When Hf on Ge's site next to Si on Ge's site in alpha-quartz GeO2 (space group P3121) is calculated with PBE0, the binding energy Eb for Hf_Ge^{•} + Si_Ge^{×} -> (Hf_Ge-Si_Ge)^{•} (energy cost of separating the pair) is 0.03 eV and the binding energy Eb for Hf_Ge^{×} + Si_Ge^{×} -> (Hf_Ge-Si_Ge)^{×} (energy cost of separating the pair) is 0.08 eV. We ran PBE0 on Ge on Zr's site next to La on Zr's site in monoclinic ZrO2 (space group P21/c) (remark: the host may rearrange around La_Zr(+1)) and found that its binding energy Eb for Ge_Zr^{•} + La_Zr^{•} -> (Ge_Zr-La_Zr)^{••} (energy cost of separating the pair) is 0.61 eV. We ran r2SCAN on the Ge_Ga-V_N complex in GaN and found that its binding energy Eb for Ge_Ga^{•} + V_N^{•} -> (Ge_Ga-V_N)^{••} (energy cost of separating the pair) is -0.50 eV, its binding energy Eb for Ge_Ga^{•} + V_N^{×} -> (Ge_Ga-V_N)^{•} (energy cost of separating the pair) is 0.38 eV and its binding energy Eb for Ge_Ga^{•} + V_N′ -> (Ge_Ga-V_N)^{×} (energy cost of separating the pair) is 1.08 eV. We ran r2SCAN on the Sn_Hf-Ta_Hf complex in baddeleyite-type HfO2 and found that its binding energy Eb for Sn_Hf^{×} + Ta_Hf^{•} -> (Sn_Hf-Ta_Hf)^{•} (energy cost of separating the pair) is 0.09 eV and its binding energy Eb for Sn_Hf′′ + Ta_Hf^{•} -> (Sn_Hf-Ta_Hf)′ (energy cost of separating the pair) is 0.60 eV. When S on O's site next to interstitial F in α-quartz SiO2 (space group P3221) is calculated with HSE06 (remark: F_i can rearrange into a lower defect), the binding energy Eb for EF at midgap (energy cost of separating the pair) is 0.45 eV, the binding energy Eb for EF at the CBM (energy cost of separating the pair) is 0.45 eV and the binding energy Eb for neutral defects (energy cost of separating the pair) is 2.11 eV. We ran HSE06 on the V_Ca-V_F complex in CaF2 (space group Fm-3m) (remark: the host may rearrange around v_Ca–v_F(+1); the host may rearrange around v_Ca(0)) and found that its binding energy Eb for V_Ca^{×} + V_F^{•} -> (V_Ca-V_F)^{•} (energy cost of separating the pair) is 0.61 eV. When the Hf_Al-Si_Al complex in rhombohedral LaAlO3 (space group R-3c) is calculated with r2SCAN, the binding energy Eb for Hf_Al^{•} + Si_Al^{•} -> (Hf_Al-Si_Al)^{••} (energy cost of separating the pair) is -0.01 eV. We ran HSE06 on La on Zr's site next to Mg on Hf's site in HfZrO4 (space group Pc) (an ordered alloy) (remark: the host may rearrange around La_Zr–Mg_Hf(0); the host may rearrange around Mg_Hf(+1); a lower state of Mg_Hf(+1) may be missing) and found that its binding energy Eb for La_Zr′ + Mg_Hf^{•} -> (La_Zr-Mg_Hf)^{×} (energy cost of separating the pair) is 1.32 eV. When the Ge_Al-O_N complex in AlN is calculated with HSE06, the binding energy Eb for Ge_Al^{•} + O_N^{•} -> (Ge_Al-O_N)^{••} (energy cost of separating the pair) is -1.12 eV, the binding energy Eb for Ge_Al′ + O_N^{•} -> (Ge_Al-O_N)^{×} (energy cost of separating the pair) is 2.29 eV and the binding energy Eb for Ge_Al′ + O_N′ -> (Ge_Al-O_N)′′ (energy cost of separating the pair) is 1.85 eV. We ran HSE06 on the Ge_La-Y_La complex in hexagonal La2O3 (space group P-3m1) and found that its binding energy Eb for Ge_La^{•} + Y_La^{×} -> (Ge_La-Y_La)^{•} (energy cost of separating the pair) is 0.18 eV. When As on Si's site next to Mg on Si's site in 4H-SiC (space group P63mc) is calculated with r2SCAN, the binding energy Eb for As_Si^{•} + Mg_Si^{×} -> (As_Si-Mg_Si)^{•} (energy cost of separating the pair) is 0.16 eV, the binding energy Eb for As_Si^{•} + Mg_Si′ -> (As_Si-Mg_Si)^{×} (energy cost of separating the pair) is 0.48 eV and the binding energy Eb for As_Si^{•} + Mg_Si′′ -> (As_Si-Mg_Si)′ (energy cost of separating the pair) is 0.86 eV. When the Ti_Hf-Y_Hf complex in hafnon (HfSiO4) is calculated with HSE06, the binding energy Eb for Ti_Hf^{•} + Y_Hf^{×} -> (Ti_Hf-Y_Hf)^{•} (energy cost of separating the pair) is 0.52 eV, the binding energy Eb for Ti_Hf^{×} + Y_Hf^{×} -> (Ti_Hf-Y_Hf)^{×} (energy cost of separating the pair) is 0.20 eV, the binding energy Eb for Ti_Hf^{×} + Y_Hf′ -> (Ti_Hf-Y_Hf)′ (energy cost of separating the pair) is 0.02 eV, the binding energy Eb for Ti_Hf′ + Y_Hf′ -> (Ti_Hf-Y_Hf)′′ (energy cost of separating the pair) is -0.32 eV and the binding energy Eb for Ti_Hf′′ + Y_Hf′ -> (Ti_Hf-Y_Hf)′′′ (energy cost of separating the pair) is -0.65 eV.